When monoclinic ordered NaAlTe0.5S1.5 [C2, monoclinic] is calculated with r2SCAN+rVV10 shifted to the HSE06 gap, the refractive index at 589 nm (along a) is 2.14, the refractive index at 589 nm (along b) is 2.19 and the refractive index at 589 nm (perpendicular to the ab plane) is 2.25.
When Rb2AcUTe4 [P2/m] is calculated with r2SCAN+rVV10, the nearest neighbours (U–Te) is 3.22 Å, the nearest neighbours (Ac–Te) is 3.32 Å and the nearest neighbours (Rb–Te) is 3.62 Å.
When cubic intermetallic TiMoCrMn [F-43m, cubic] is calculated with DFT (r2SCAN), the permittivity at 633 nm (ε1) is 13 and the permittivity at 633 nm (ε2) is 37.
We ran DFT (r2SCAN) on K3NpO4 [P2/c] and found that its nearest neighbours (Np–O) is 2.05 Å and its nearest neighbours (K–O) is 2.61 Å.